With r²SCAN, we obtain for Hf$_2$Mn$_3$Si$_4$ [P2$_1$/c, #14] a unit cell volume of 260.1 Å³, a number of formula units Z of 2 and a volume per atom of 14.45 Å³. With r2SCAN+rVV10, we obtain for BeF$_6$Hg$_2$ [C2/c, #15] a unit cell volume of 428.8 Å³ and a number of formula units Z of 4. With OFR2, we obtain for BaO$_9$Ta$_7$ [P4/mmm, #123] a unit cell volume of 216.3 Å³ and a number of atoms in the cell of 17. With r²SCAN, we obtain for NiScZn$_2$ [Cmcm, #63] a unit cell volume of 241.0 Å³, a number of atoms in the cell of 16 and a volume per atom of 15.06 Å³. Calculations on ordered Al$_{0.875}$Ga$_{0.125}$P$_{0.5}$As$_{0.5}$ [Pmm2, #25] with PET-OMAD-S (machine-learned potential) yield a unit cell volume (16 atoms) of 345.6 Å³ and a volume per atom of 21.60 Å³. With HSE06, we obtain for BeCu$_2$S$_2$Se$_2$Si [Pc, #7] a unit cell volume (Z = 2) of 293.8 Å³. With GGA-PBEsol, we obtain for HfO$_4$Si [P2, #3] a unit cell volume of 333.9 Å³ and a number of atoms in the cell of 18. Calculations on Ga$_{12}$Mn [Im-3, #204] with r²SCAN yield a unit cell volume (Z = 2) of 441.9 Å³. Calculations on half-Heusler BiCoZr with GGA-PBE yield a unit cell volume (12 atoms) of 240.2 Å³ and a volume per atom of 20.02 Å³. With r²SCAN, we obtain for Cu$_5$RhZn$_2$ [Pbam, #55] a unit cell volume of 195.4 Å³ and a number of formula units Z of 2. With PET-OMat-S (machine-learned potential), we obtain for Fe$_5$V$_3$ [R32, #155] a unit cell volume (hexagonal axes, Z = 3) of 283.3 Å³ and a volume per atom of 11.80 Å³. With RPBE, we obtain for Ag2CrO4 [Pnma] (remark: it relaxed far from the starting structure) a unit cell volume of 594.2 Å³ and a number of atoms in the cell of 28. With GGA-PBEsol, we obtain for GeSiO4 [I-4] a unit cell volume of 185.6 Å³, a number of formula units Z of 2 and a volume per atom of 15.47 Å³. Calculations on Ca$_2$GeHg$_2$O$_{12}$Ti$_3$ [P2$_1$/c, #14] with r2SCANh yield a unit cell volume of 437.6 Å³, a number of atoms in the cell of 40 and a volume per atom of 10.94 Å³. With r²SCAN, we obtain for CuF$_7$SrZn [C2/c, #15] a unit cell volume of 964.8 Å³, a number of formula units Z of 8 and a volume per atom of 12.06 Å³. With revPBE0, we obtain for K$_2$O$_4$RbRe [I-4, #82] a unit cell volume (16 atoms) of 333.2 Å³ and a volume per atom of 20.83 Å³. Calculations on Ni2AuCd [P4/mmm] with GGA-PBEsol yield a unit cell volume (4 atoms) of 55.79 Å³ and a volume per atom of 13.95 Å³. Calculations on MgO$_3$Zn$_2$ [I-4m2, #119] with AM05 yield a unit cell volume (Z = 2) of 143.6 Å³. With Stillinger-Weber (force field), we obtain for Zn4TeSSe2 [P3m1] a unit cell volume of 568.6 Å³ and a number of atoms in the cell of 24. With r²SCAN, we obtain for AsMgScY$_2$ [P4/mmm, #123] a unit cell volume (5 atoms) of 149.9 Å³. With r²SCAN, we obtain for Au$_4$In$_2$La$_3$ [C2/m, #12] a unit cell volume (Z = 2) of 453.4 Å³. Calculations on HfZr4N5 [Immm] with RPBE yield a unit cell volume of 245.6 Å³ and a number of atoms in the cell of 20. With mBEEF, we obtain for LaMg$_3$Zr$_2$ [P4/mmm, #123] a unit cell volume (6 atoms) of 144.4 Å³. With HSE06+D3, we obtain for Cs$_2$F$_6$KMn [Fm-3m, #225] a unit cell volume of 727.6 Å³ and a number of formula units Z of 4. With PET-OMAD-S (machine-learned potential), we obtain for AsB$_2$N [Pmn2$_1$, #31] a unit cell volume (8 atoms) of 75.25 Å³ and a volume per atom of 9.406 Å³. Calculations on CuLa$_2$Pt$_3$Zn$_4$ [P-4m2, #115] with r²SCAN yield a unit cell volume (10 atoms) of 190.1 Å³. With GGA-PBEsol, we obtain for CN$_2$NbZr$_2$ [I4mm, #107] a unit cell volume of 139.6 Å³, a number of atoms in the cell of 12 and a volume per atom of 11.64 Å³. With r²SCAN, we obtain for Ba$_2$Cu$_2$Se$_3$ [P2$_1$/m, #11] a unit cell volume of 364.4 Å³ and a number of formula units Z of 2. With r²SCAN, we obtain for Cd$_2$N$_5$NaTa$_2$ [Cmc2$_1$, #36] a unit cell volume (Z = 4) of 615.2 Å³. With GGA-PBEsol, we obtain for BaSrMnSbO6 [F-43m] a unit cell volume of 509.6 Å³ and a number of atoms in the cell of 40. With GGA-PBE, we obtain for AlCHfTa [P6$_3$mc, #186] a unit cell volume (8 atoms) of 123.5 Å³. With HSE06, we obtain for Br$_6$CaLaNa [P3, #143] a unit cell volume (9 atoms) of 255.3 Å³ and a volume per atom of 28.36 Å³.